{"formula": "wurtz-stannite CdCu2Se4Si", "xc": "DFT-r2SCAN", "percentage change in lattice constant a for a volume change of 1%": 0.33, "percentage b-axis strain at 1% volumetric strain": 0.38, "percentage change in lattice constant c for a volume change of 1%": 0.29}
{"formula": "MnNiP", "sg": "P-62m", "xc": "DFT-r2SCAN", "percentage change in lattice constant a for a volume change of 1%": 0.31, "percentage change in lattice constant c for a volume change of 1%": 0.38}
{"formula": "Ga3Ge2O14Sr3Ta", "sg": "#150", "xc": "DFT-r2SCAN", "percentage change in lattice constant a for a volume change of 1%": 0.39, "percentage change in lattice constant c for a volume change of 1%": 0.22}
{"formula": "CaP2Rh2", "sg": "#139", "xc": "DFT-r2SCAN", "percentage change in lattice constant a for a volume change of 1%": 0.35, "percentage change in lattice constant c for a volume change of 1%": 0.30}
{"formula": "InMo3Te3", "sg": "#176", "xc": "r2SCAN+rVV10", "percentage change in lattice constant a for a volume change of 1%": 0.48, "percentage change in lattice constant c for a volume change of 1%": 0.05}
{"formula": "CrN3Sr3", "sg": "#176", "xc": "DFT-r2SCAN", "percentage change in lattice constant a for a volume change of 1%": 0.46, "percentage change in lattice constant c for a volume change of 1%": 0.09}
{"formula": "stannite Cu2SiTe4Zn", "sg": "#121", "xc": "r2SCAN+rVV10", "percentage change in lattice constant a for a volume change of 1%": 0.34, "percentage change in lattice constant c for a volume change of 1%": 0.32}